At the DFT (r2SCAN) level, Sr2ZnMnO2S2 in P3m1 shows a G of 31.4 GPa, a tensile modulus of 81.6 GPa, a transverse contraction ratio of 0.30, a density ρ of 4.17 g cm⁻³, an inverse volume compressibility of 67.2 GPa and a universal anisotropy of 0.12.
According to DFT (r2SCAN), ordered Cs1.5K0.5ReN3 in Cm has a G of 14 GPa and a tensile modulus of 35 GPa.
At the DFT (r2SCAN) level, Sr2Rh6As5 in I4/mmm shows a G of 38.8 GPa, a tensile modulus of 103 GPa, a transverse contraction ratio of 0.32, a density ρ of 7.89 g cm⁻³, an inverse volume compressibility of 87.8 GPa and a universal anisotropy of 1.7.
According to DFT (r2SCAN), Pb2SmAl3O8 in Pn-3m has a G of 50.8 GPa, a tensile modulus of 132 GPa, a transverse contraction ratio of 0.30, a density ρ of 5.98 g cm⁻³, an inverse volume compressibility of 108 GPa and a universal anisotropy of 0.64.
According to DFT (r2SCAN), Hf3Cu4 in I4/mmm has a G of 60 GPa and a tensile modulus of 157 GPa.
According to r²SCAN+rVV10, MgAl2Te4 in R-3m has a G of 16.2 GPa, a tensile modulus of 41.0 GPa, a transverse contraction ratio of 0.27, a density ρ of 4.51 g cm⁻³, an inverse volume compressibility of 27.5 GPa and a universal anisotropy of 1.0.
At the DFT (r2SCAN) level, MgTiTa2N4 in P-3m1 shows a G of 192 GPa and a tensile modulus of 470 GPa.
At the r²SCAN+U level, Mn3O2(BO3) in Pbam shows a G of 52.9 GPa, a tensile modulus of 143 GPa, a transverse contraction ratio of 0.35, a density ρ of 4.57 g cm⁻³, an inverse volume compressibility of 161 GPa and a universal anisotropy of 1.2.
According to DFT (r2SCAN), MgSc4Se5 in I4/m has a G of 41.1 GPa, a tensile modulus of 106 GPa, a transverse contraction ratio of 0.29, a density ρ of 4.88 g cm⁻³, an inverse volume compressibility of 82.7 GPa and a universal anisotropy of 0.78.
At the DFT (r2SCAN) level, Er6Zn23 in Fm-3m shows a G of 49.9 GPa, a tensile modulus of 126 GPa, a transverse contraction ratio of 0.26, a density ρ of 8.59 g cm⁻³, an inverse volume compressibility of 88.6 GPa and a universal anisotropy of 0.32.
At the DFT (r2SCAN) level, ordered CuIn0.5Al0.5Se2 in I-42m shows a G of 27.0 GPa, a tensile modulus of 71.4 GPa, a transverse contraction ratio of 0.32, a density ρ of 5.28 g cm⁻³, an inverse volume compressibility of 66.9 GPa and a universal anisotropy of 0.88.
According to DFT (r2SCAN), Mg2Ir3Ge2 in R-3m has a G of 59.3 GPa, a tensile modulus of 158 GPa, a transverse contraction ratio of 0.33, a density ρ of 11.6 g cm⁻³, an inverse volume compressibility of 148 GPa and a universal anisotropy of 1.6.